First-principles data

At the HSE06 hybrid DFT level, gold in an interstitial position in amorphous InGaZnO4 (site-averaged) (remark: this method missed its lab check; a learned potential made the glass; only 3 of 6 sites gave a value; often inside a band) shows an unrelaxed charge transition level from E_VBM, 0 → -1 in the 0 geometry of 3.07 eV and a 0 → -1 charge transition level below the conduction band bottom, atoms fixed in the relaxed structure of charge state 0 of -0.38 eV.
According to HSE06 hybrid DFT, a sulfur substitutional on oxygen in amorphous Al2HfO5 (site-averaged) (remark: this method missed its lab check; a learned potential made the glass) has an unrelaxed charge transition level from E_VBM, +2 → +1 in the +2 geometry of 5.24 eV, a +2 → +1 charge transition level below the conduction band bottom, atoms fixed in the relaxed structure of charge state +2 of 0.52 eV, an unrelaxed charge transition level from E_VBM, +1 → 0 in the +1 geometry of 3.12 eV, a +1 → 0 charge transition level below the conduction band bottom, atoms fixed in the relaxed structure of charge state +1 of 2.61 eV, an unrelaxed charge transition level from E_VBM, 0 → +1 in the 0 geometry of 0.22 eV and a 0 → +1 charge transition level below the conduction band bottom, atoms fixed in the relaxed structure of charge state 0 of 5.55 eV.
At the HSE06 hybrid DFT level, a titanium substitutional on magnesium in amorphous Al2MgO4 (site-averaged) (remark: this method missed its lab check; a learned potential made the glass; only 1 of 6 sites gave a value) shows an unrelaxed charge transition level from E_VBM, -1 → 0 in the -1 geometry of 2.87 eV and a -1 → 0 charge transition level below the conduction band bottom, atoms fixed in the relaxed structure of charge state -1 of 2.27 eV.
According to HSE06 hybrid DFT, a thallium substitutional on aluminum in amorphous Al2O3 (site-averaged) (remark: this method missed its lab check; a learned potential made the glass; only 1 of 6 sites gave a value) has an unrelaxed charge transition level from E_VBM, 0 → +1 in the 0 geometry of -0.47 eV and a 0 → +1 charge transition level below the conduction band bottom, atoms fixed in the relaxed structure of charge state 0 of 5.91 eV.
According to HSE06 hybrid DFT, a silicon substitutional on oxygen in amorphous Zr2Al2O7 (site-averaged) (remark: this method missed its lab check; a learned potential made the glass; only 3 of 6 sites gave a value) has an unrelaxed charge transition level from E_VBM, 0 → -1 in the 0 geometry of 5.35 eV, a 0 → -1 charge transition level below the conduction band bottom, atoms fixed in the relaxed structure of charge state 0 of 0.04 eV, an unrelaxed charge transition level from E_VBM, -1 → -2 in the -1 geometry of 5.10 eV and a -1 → -2 charge transition level below the conduction band bottom, atoms fixed in the relaxed structure of charge state -1 of 0.25 eV.
At the HSE06 hybrid DFT level, an arsenic substitutional on hafnium in amorphous HfSiO4 (site-averaged) (remark: this method missed its lab check; a learned potential made the glass) shows an unrelaxed charge transition level from E_VBM, +1 → 0 in the +1 geometry of 5.18 eV, a +1 → 0 charge transition level below the conduction band bottom, atoms fixed in the relaxed structure of charge state +1 of 0.78 eV, an unrelaxed charge transition level from E_VBM, 0 → +1 in the 0 geometry of 0.36 eV, a 0 → +1 charge transition level below the conduction band bottom, atoms fixed in the relaxed structure of charge state 0 of 5.58 eV, an unrelaxed charge transition level from E_VBM, 0 → -1 in the 0 geometry of 3.71 eV and a 0 → -1 charge transition level below the conduction band bottom, atoms fixed in the relaxed structure of charge state 0 of 2.23 eV.
At the HSE06 hybrid DFT level, carbon in an interstitial position in amorphous Ta2O5 (site-averaged) (remark: this method missed its lab check; a learned potential made the glass; only 1 of 6 sites gave a value) shows an unrelaxed charge transition level from E_VBM, +1 → 0 in the +1 geometry of 4.80 eV and a +1 → 0 charge transition level below the conduction band bottom, atoms fixed in the relaxed structure of charge state +1 of -0.01 eV.
According to HSE06 hybrid DFT, interstitial Cu in amorphous SrTiO3 (mean over sites) (remark: this method missed its lab check; a learned potential made the glass) has an unrelaxed charge transition level from E_VBM, +3 → +2 in the +3 geometry of 2.01 eV, a +3 → +2 charge transition level below the conduction band bottom, atoms fixed in the relaxed structure of charge state +3 of 2.79 eV, an unrelaxed charge transition level from E_VBM, +2 → +1 in the +2 geometry of 3.50 eV, a +2 → +1 charge transition level below the conduction band bottom, atoms fixed in the relaxed structure of charge state +2 of 1.30 eV, an unrelaxed charge transition level from E_VBM, +1 → +2 in the +1 geometry of 0.50 eV and a +1 → +2 charge transition level below the conduction band bottom, atoms fixed in the relaxed structure of charge state +1 of 4.31 eV.